Calculated properties

According to DFT-PBEsol, Y4MgZn (P4/mmm) has a bulk modulus of 46 GPa.